First-principles data

r2SCAN+SOC run on YHf2N3 in P-3m1 finished: cell volume = 74.47 Å³, number of formula units Z = 1
r2SCAN meta-GGA run on NiTeSe in Pmn21 finished: cell volume = 121.5 Å³, number of atoms in the cell = 6, volume per atom = 20.26 Å³